With r2SCAN, we obtain for Sr$_{2}$Hf(CN$_{2}$)$_{4}$ (C2/m) a total spin moment per formula unit of 0.00 μB.
Calculations on Mg4InPSe4 (I4/mmm, no. 139) with r2SCAN+rVV10 yield a total spin moment per formula unit of 0.00 μB.
With r2SCAN, we obtain for PaAl4 (Imma) a total spin moment per formula unit of 0.00 μB.
Calculations on metaboric acid (Pc) with r2SCAN yield a total spin moment per formula unit of 0.00 μB.
Calculations on Cs$_{2}$Si$_{2}$S$_{5}$ (C2/c) with HSEsol yield a total spin moment per formula unit of 0.00 μB.
Calculations on Rb$_{2}$HgBe$_{15}$NiHf$_{16}$Te$_{16}$ (P1) with r2SCAN+rVV10 yield a total spin moment per formula unit of 0.00 μB.
Calculations on MnVP$_{2}$ (P$\bar{3}$m1) with PBEsol (remark: other calculations of this phase find no net moment) yield a total spin moment per formula unit of 1.55 μB.
With r2SCAN+rVV10, we obtain for Ba$_{2}$ZrTiS$_{6}$ (Pc) a total spin moment per formula unit of 0.00 μB.
Calculations on Zn5CrNi2O8 (P4/mmm) with PBEsol (remark: another spin order may be lower) yield a total spin moment per formula unit of 6.54 μB.
With r2SCAN+rVV10, we obtain for NaThMg$_{2}$P$_{2}$N (P4/nmm) a total spin moment per formula unit of 0.00 μB.
With r2SCAN, we obtain for BaLa4O6 (C2/m) a total spin moment per formula unit of 0.00 μB.
Calculations on LuReC$_{2}$ (P6$_{3}$/mmc) with r2SCAN yield a total spin moment per formula unit of 0.00 μB.
Calculations on Ba2V3O9 (P21) with MS-PBEl (remark: other calculations of this phase find no net moment) yield a total spin moment per formula unit of 1.00 μB.
With LDA, we obtain for Co$_{3}$FeNi$_{2}$P$_{4}$ (Pm) (remark: another spin order may be lower) a total spin moment per formula unit of 0.54 μB.
With r2SCAN+rVV10, we obtain for KTa$_{2}$Te$_{4}$ (Pmm2) a total spin moment per formula unit of 0.00 μB.
Calculations on CsNaLa$_{3}$F$_{11}$ (P1) with PBE yield a total spin moment per formula unit of 0.00 μB.
With PBEsol+SOC, we obtain for MgNiO$_{2}$ (P4/mmm) a total spin moment per formula unit of 0.40 μB.
With r2SCAN+rVV10, we obtain for SrNiMnZn (R3m) (remark: another spin order may be lower) a total spin moment per formula unit of 4.21 μB.
Calculations on zirconium diiodide (P$\bar{3}$m1) with r2SCAN+D3 yield a total spin moment per formula unit of 0.00 μB.
Calculations on Co$_{3}$Bi$_{2}$Te$_{2}$ (C2/m) with WC (remark: another spin order may be lower) yield a total spin moment per formula unit of 1.27 μB.
Calculations on YVFe11 (Imm2) with PBE yield a total spin moment per formula unit of 20.29 μB.
With r2SCAN+rVV10, we obtain for BaZnIn (C2/m) a total spin moment per formula unit of 0.00 μB.
With PBE, we obtain for zinc telluride (P$\bar{4}$3m) a total spin moment per formula unit of 0.00 μB.
With HSEsol, we obtain for TiMo$_{3}$CN$_{3}$ (P3m1) (remark: another spin order may be lower) a total spin moment per formula unit of 0.69 μB.